Calculated properties

crystal	symmetry	functional	result
CuSrP	P63/mmc, hexagonal	r2SCAN	phonon band centre 169 cm⁻¹; first-moment Debye temperature 324 K; largest gap in the vibrational density of states (VDOS) 17 cm⁻¹; zero-point vibrational energy 31.4 meV per atom; specific heat at constant volume at 298 K 0.386 J g⁻¹ K⁻¹
In2BiSbTe4	P2/m, monoclinic	r²SCAN+rVV10	bismuth phonon band centre 63 cm⁻¹; indium phonon band centre 68 cm⁻¹; antimony phonon band centre 76 cm⁻¹; tellurium phonon band centre 83 cm⁻¹
MgLaB3O7	Cmme, orthorhombic	r2SCAN	lanthanum phonon band centre 131 cm⁻¹; magnesium phonon band centre 370 cm⁻¹; boron phonon band centre 824 cm⁻¹; oxygen phonon band centre 558 cm⁻¹
double perovskite IrMgSm2O6	-	r2SCAN	samarium phonon band centre 131 cm⁻¹; magnesium phonon band centre 349 cm⁻¹; iridium phonon band centre 193 cm⁻¹; oxygen phonon band centre 425 cm⁻¹
ErAsSe	Pnma	r2SCAN	phonon band centre 136 cm⁻¹; first-moment Debye temperature 261 K; largest gap in the vibrational density of states (VDOS) 0 cm⁻¹; zero-point vibrational energy 25.3 meV per atom; specific heat at constant volume at 298 K 0.224 J g⁻¹ K⁻¹
Np2SrF12	I4/mcm, tetragonal	r2SCAN	strontium phonon band centre 142 cm⁻¹; neptunium phonon band centre 143 cm⁻¹; fluorine phonon band centre 268 cm⁻¹
C14H14MnN2O5S2	C2/c, monoclinic	r²SCAN+rVV10	nitrogen phonon band centre 707 cm⁻¹; hydrogen phonon band centre 1666 cm⁻¹; manganese phonon band centre 178 cm⁻¹; carbon phonon band centre 852 cm⁻¹; oxygen phonon band centre 455 cm⁻¹; sulfur phonon band centre 312 cm⁻¹
CoP2	P21/c	r2SCAN	cobalt phonon band centre 288 cm⁻¹; phosphorus phonon band centre 347 cm⁻¹